Computed values

- O3TaZn (No. 2), n-type carriers: HSE06 + spin-orbit coupling thermoelectric power (TEP) at 900 K with doping of 1e+18 per cubic centimetre -672 μV/K, thermoelectric power (TEP) at 900 K with doping of 1e+19 per cubic centimetre -474 μV/K, thermoelectric power (TEP) at 900 K with doping of 1e+20 per cubic centimetre -282 μV/K, thermoelectric power (TEP) at 900 K with doping of 1e+21 per cubic centimetre -120 μV/K
- AlCaCsTe3 (No. 63): r2SCAN+rVV10 volume per atom 37.3 Å³/atom
- SrCuAg (P-6m2): HSE06 hybrid DFT (remark: doubtful) mean magnitude of the group velocity on the Fermi surface 8.682 10⁵ m/s
- C12H10CoKN10 (C2/c): r2SCAN+rVV10 shifted to the HSE06 gap RI at 589 nm (almost normal to the bc plane) 1.57, principal refractive index at 589 nm (axis inclined 3° to c) 1.74, refractive index along the b axis at 589 nm 1.75
- Co2N (Pnnm), +2.4% biaxial strain in the (001) plane: rev-vdW-DF2 (remark: doubtful: the result may have an error that comes from the set-up or the analysis) lowest optical-branch frequency at the BZ center (negative for an imaginary mode) -37.81 1/cm
- B2Eu3F3O6 (No. 15): r2SCAN meta-GGA volume per atom 11.8 Å³/atom
- Bi3CsMg4 (No. 123): HSE03 volume per atom 34.1 Å³/atom
- F6KNaTe (No. 149): r2SCAN meta-GGA convex hull distance ΔE_hull 97 meV per atom, cohesive energy (E_coh) 3.61 eV per atom, density 3.09 g/cc, formation energy E_f calculated with spin–orbit coupling (SOC) -2.552 eV per atom